Calculated properties

Compound & Symmetry & Method & Result \\
\hline
diamond (C) & - & GFN1-xTB (tight binding) & unit cell volume 44.53 Å³; number of atoms in the cell 8 \\
D03 FeCo$_3$ & - & DFT-r2SCAN & unit cell volume (Z = 4) 178.6 Å³ \\
Sn$_2$HfGe$_3$Si$_2$O$_{16}$ & No. 25 & DFT-PBEsol & unit cell volume 242.0 Å³; number of atoms in the cell 24; volume per atom 10.08 Å³ \\
MnPa2O6 & I4/mmm & r2SCAN+U & unit cell volume 226.3 Å³; number of formula units Z 2 \\
Pb$_3$SrNb$_2$O$_9$ & No. 164 & AM05 & unit cell volume 237.0 Å³; number of atoms in the cell 15 \\
Mo$_2$ReSSe$_5$ & No. 8 & r2SCAN+D3(BJ) & unit cell volume (18 atoms) 356.9 Å³; volume per atom 19.83 Å³ \\
Cd$_8$O$_5$SeTe$_2$ & No. 25 & DFT-r2SCAN & unit cell volume 335.6 Å³; number of atoms in the cell 16; volume per atom 20.97 Å³ \\
CsLaTe$_2$ & No. 12 & DFT-PBEsol & unit cell volume 333.8 Å³; number of formula units Z 2 \\